Q: What does PBEsol give for MgCd2STe2 (Cm)?
A: The lowest optical phonon at the zone centre (negative if imaginary) is 39.75 cm⁻¹, the mean linear thermal expansion coefficient at 300 K is 3.895 10⁻⁶/K, the mean Grüneisen parameter at 300 K is 0.406, the heat capacity at constant pressure at 300 K is 142.20 J/(mol K) and the entropy at 298.15 K is 247.50 J/(mol K).

Task: estimate the PBEsol+DMFT result for PdTeI2 (P21/m).
Answer: electronic heat capacity coefficient γ 0.624 mJ/(mol K²)

Q: What does r2SCAN+U give for FeTi4(PO4)6 (P-1)?
A: The vibrational entropy (50 K) is 32 J/(mol K), the vibrational entropy (100 K) is 126 J/(mol K), the vibrational entropy (200 K) is 343 J/(mol K), the vibrational entropy (298 K) is 542 J/(mol K), the vibrational entropy (600 K) is 1004 J/(mol K) and the vibrational entropy (1000 K) is 1410 J/(mol K).

Task: estimate the r2SCAN result for Sc2Mg2CuAgAu2 (P-4m2).
Answer: energy above hull 16 meV/atom, cohesive energy 3.65 eV/atom, states at Fermi level 0.52 per eV per atom, unenhanced Sommerfeld coefficient 9.84 mJ/(mol K²), density 8.18 g/cm³ and formation energy with spin-orbit coupling -0.538 eV/atom

Task: estimate the PBEsol+DMFT result for Hf4MnCu (P4/mmm) (-0.5% [100] uniaxial strain).
Answer: electronic heat capacity coefficient γ 31.740 mJ/(mol K²)

Q: What does PBEsol+DMFT give for BaCo2Ge2 (I4/mmm)?
A: The electronic heat capacity coefficient γ is 5.220 mJ/(mol K²).

Q: What does r2SCAN give for Hf3TiO8 (P-1)?
A: The vibrational entropy (50 K) is 12 J/(mol K), the vibrational entropy (100 K) is 50 J/(mol K), the vibrational entropy (200 K) is 138 J/(mol K), the vibrational entropy (298 K) is 218 J/(mol K), the vibrational entropy (600 K) is 396 J/(mol K) and the vibrational entropy (1000 K) is 541 J/(mol K).

Q: What does r2SCAN give for AlTiN2 (P4/mmm)?
A: The heat capacity at constant pressure at 300 K is 72.8 J/(mol K), the specific heat at 300 K is 0.707 J/(g K) and the electrons part of heat capacity is 0.8 J/(mol K).

Task: estimate the r2SCAN+rVV10 result for NbW2Te2Se4 (P3m1).
Answer: energy above hull 77 meV/atom, cohesive energy 4.89 eV/atom, states at Fermi level 0.19 per eV per atom, unenhanced Sommerfeld coefficient 4.05 mJ/(mol K²), density 8.19 g/cm³ and formation energy with spin-orbit coupling -0.497 eV/atom

Task: estimate the r2SCAN result for MnFe2Rh (I-4m2).
Answer: energy above hull 157 meV/atom, cohesive energy 4.57 eV/atom, states at Fermi level 0.93 per eV per atom, unenhanced Sommerfeld coefficient 8.80 mJ/(mol K²) and density 8.66 g/cm³

Q: What does r2SCAN+rVV10 give for InBi (Fm-3m)?
A: The energy above hull is 60 meV/atom, the cohesive energy is 2.58 eV/atom, the states at Fermi level is 0.61 per eV per atom, the unenhanced Sommerfeld coefficient is 2.88 mJ/(mol K²), the density is 8.94 g/cm³ and the formation energy with spin-orbit coupling is -0.024 eV/atom.

Q: What does r2SCAN give for YPdAl3 (P21/m)?
A: The energy above hull is 56 meV/atom, the cohesive energy is 4.50 eV/atom, the states at Fermi level is 0.37 per eV per atom, the unenhanced Sommerfeld coefficient is 4.30 mJ/(mol K²) and the density is 4.91 g/cm³.

Q: What does r2SCAN, harmonic give for CoNiBe2 (Fm-3m)?
A: The ratio of the lowest phonon gap's upper edge to its lower (1 if there is no gap) by r2SCAN is 1.69, the zero-point energy by r2SCAN is 68.9 meV per atom and the vibrational entropy at 298 K by r2SCAN is 66.0 J/(mol K).

Task: estimate the r2SCAN result for Ba2Ga5Al3 (Ibam).
Answer: energy above hull 16 meV/atom, cohesive energy 3.34 eV/atom, states at Fermi level 0.23 per eV per atom, unenhanced Sommerfeld coefficient 5.5 mJ/(mol K²) and density 5.16 g/cm³

Q: What does PBEsol give for MgLaAgP2 (P3m1)?
A: The heat capacity at constant pressure at 300 K is 117.15 J/(mol K), the entropy at 298.15 K is 157.95 J/(mol K) and the long-wavelength refractive index (mean over directions) is 3.663.

Q: What does r2SCAN give for VAl (P21/m)?
A: The lowest optical phonon at the zone centre (negative if imaginary) is 180.8 cm⁻¹, the mean linear thermal expansion coefficient at 300 K is 7.927 10⁻⁶/K, the mean Grüneisen parameter at 300 K is 1.395, the heat capacity at constant pressure at 300 K is 44.48 J/(mol K) and the entropy at 298.15 K is 43.86 J/(mol K).

Task: estimate the PBEsol+DMFT result for Hf2Mn3Ga (R-3m) ((0001) in-plane biaxial strain of -0.5%).
Answer: electronic heat capacity coefficient γ 22.068 mJ/(mol K²)

Task: estimate the PBEsol+DMFT result for the (001) surface of TiAl (I41/amd) (6.6 Å film).
Answer: electronic heat capacity coefficient γ 5.876 mJ/(mol K²)

Q: What does r2SCAN+rVV10 give for SrMg5Sb4 (P-3m1)?
A: The isochoric heat capacity (50 K) is 89 J/(mol K), the isochoric heat capacity (100 K) is 169 J/(mol K), the isochoric heat capacity (200 K) is 222 J/(mol K), the isochoric heat capacity (298 K) is 236 J/(mol K), the isochoric heat capacity (600 K) is 246 J/(mol K) and the isochoric heat capacity (1000 K) is 248 J/(mol K).

Task: estimate the r2SCAN result for alpha-Mg3As2.
Answer: isochoric heat capacity (50 K) 27.0 J/(mol K), isochoric heat capacity (100 K) 68.0 J/(mol K), isochoric heat capacity (200 K) 104.0 J/(mol K), isochoric heat capacity (298 K) 114.5 J/(mol K), isochoric heat capacity (600 K) 122.0 J/(mol K) and isochoric heat capacity (1000 K) 124.0 J/(mol K)

Q: What does r2SCAN give for RbLiTeO3·2H2O (P1)?
A: The isochoric heat capacity (50 K) is 55 J/(mol K), the isochoric heat capacity (100 K) is 97 J/(mol K), the isochoric heat capacity (200 K) is 148 J/(mol K), the isochoric heat capacity (298 K) is 181 J/(mol K), the isochoric heat capacity (600 K) is 230 J/(mol K) and the isochoric heat capacity (1000 K) is 257 J/(mol K).

Q: What does PBEsol+DMFT give for Co5Al4Ge (P4/mmm) (+0.5% [001] uniaxial strain)?
A: The electronic heat capacity coefficient γ is 25.60 mJ/(mol K²).

Q: What does PET-OMAD-S (machine-learned potential) give for Sr2SeTe (R-3m)?
A: The lowest optical phonon at the zone centre (negative if imaginary) is 96.39 cm⁻¹, the mean linear thermal expansion coefficient at 300 K is 16.81 10⁻⁶/K, the thermal expansion coefficient across the c axis at 300 K is 19.94 10⁻⁶/K, the thermal expansion coefficient along the c axis at 300 K is 10.55 10⁻⁶/K, the mean Grüneisen parameter at 300 K is 1.438 and the heat capacity at constant pressure at 300 K is 99.64 J/(mol K).

Q: What does PBEsol+DMFT give for a (100) surface slab of Ti3PdAl2 (film thickness ca. 10 Å, Miller indices {110} in the underlying tetragonal lattice, Ga substitution at the outermost Al positions)?
A: The electronic heat capacity coefficient γ is 32.028 mJ/(mol K²).